First-principles data

[PET-OMat-S (machine-learned potential)] GaPbTa6 (Pm-3): cell volume = 147.9 Å³, number of formula units Z = 1
[r²SCAN+D4] RhAs2 (rhodium diarsenide) (P-1): unit cell volume (12 atoms) = 218.9 Å³, volume per atom = 18.24 Å³